DFT results

1. Nb3Se2 (I4/mmm), 2D form, 2 ML: optB88-vdW cleavage energy 0.46 J/m2
2. Hf2Pt3S7Se3 (Cm), 2D form, layer number N = 1: PET-OMat-S+D3(BJ) (machine-learned potential) cleavage energy 0.43 J/m2
3. ordered Hf0.5Ti0.5SSe (Pm), 2D form, 2 ML: rVV10 cleavage energy 0.42 J/m2
4. ordered BiSbS0.5Te2.5 (P2/m), 2D form, layer number N = 1: HSE06+D3 cleavage energy 0.25 J/m2
5. ordered GeS0.375Se0.375Te0.25 (Cm), 2D form, 2 ML: rVV10 (remark: doubtful) cleavage energy 0.47 J/m2
6. IScTe (P3m1), 2D form, 4 ML: r2SCAN+D3(BJ) cleavage energy 0.35 J/m2
7. Br2PtSe2 (C2/m), 2D form, 3 ML: rVV10 cleavage energy 0.39 J/m2
8. Br6Li2Re (P-31m), 2D form, 2 ML: rVV10 (remark: not the ground state) cleavage energy 0.26 J/m2
9. ordered W0.5Mo0.5S1.5Se0.5 (Pmc21), 2D form, 3 ML: rVV10 cleavage energy 0.50 J/m2
10. Hf2Se2Te4Ti (C2/m), 2D form, 2 ML: rVV10 cleavage energy 0.40 J/m2
11. FSeTe (P-1), 2D form, 2 ML: rVV10 cleavage energy 0.46 J/m2
12. As2SeTe2 (R-3m), 2D form, layer number N = 1: r2SCAN+D3(BJ) cleavage energy 0.36 J/m2
13. Ga3In3SSe5 (Cm), 2D form, 2 ML: HSE06+D3 cleavage energy 0.19 J/m2
14. BiInS (C2/m), 2D form, 5 ML: PET-OMat-S+D3(BJ) (machine-learned potential) cleavage energy 0.41 J/m2
15. Hf3S4SeTe (Cm), 2D form, layer number N = 1: r2SCAN+D3(BJ)-ATM cleavage energy 0.24 J/m2
16. Pt3S3Se7V2 (Cm), 2D form, 2 ML: r2SCAN+D3(BJ) cleavage energy 0.46 J/m2
17. Se4TaW (Pmma), 2D form, 2 ML: rVV10 cleavage energy 0.50 J/m2
18. AgGeS2Se (C2/m), 2D form, 2 ML: LDA cleavage energy 0.27 J/m2
19. Se6Sn2V (R-3), 2D form, layer number N = 1: r2SCAN+D3(BJ) cleavage energy 0.33 J/m2
20. Mo2Se3Te (P2/m), sheet, 2 layers: rev-vdW-DF2 cleavage energy 0.37 J/m2
21. H2ILa (P-3m1), 2D form, 2 ML: HSE06+D3 cleavage energy 0.17 J/m2
22. PtS8Se2Sn4 (Cm), 2D form, layer number N = 1: PET-MAD-S 1.6+D3(BJ) (machine-learned potential) cleavage energy 0.31 J/m2
23. ordered Hf0.25Zr0.75S2 (R-3m), 2D form, layer number N = 1: rev-vdW-DF2 cleavage energy 0.29 J/m2
24. ClH2La (R-3m), 2D form, 2 ML: PET-OMat-S+D3(BJ) (machine-learned potential) cleavage energy 0.29 J/m2